First-principles data

- Er (P63/mmc): DFT-PBEsol (remark: not the ground state) volume of the unit cell (2 atoms) 61.31 Å³
- Cs3Ca2PaSe6 (C2/m): r²SCAN+rVV10 unit cell volume (Z = 2) 787.7 Å³, volume per atom 32.82 Å³
- MnI2 (I-42d): r²SCAN+U+rVV10 unit cell volume (12 atoms) 467.0 Å³, volume per atom 38.92 Å³
- BaAg2Zn5 (Immm): DFT-r2SCAN conventional cell volume 323.7 Å³, number of atoms in the cell 16
- In3GaSb2As2 (Amm2): DFT-r2SCAN unit cell volume (16 atoms) 510.2 Å³
- Na3TcO2N2 (C2): r²SCAN+rVV10 volume of the conventional unit cell 251.2 Å³, number of atoms in the cell 16, volume per atom 15.70 Å³
- GaAlIn2PAs3 (Pmm2): DFT-PBEsol volume of the conventional unit cell 197.0 Å³, number of formula units Z 1
- SrPd6Bi (Cmmm): DFT-PBEsol unit cell volume (48 atoms) 827.2 Å³, volume per atom 17.23 Å³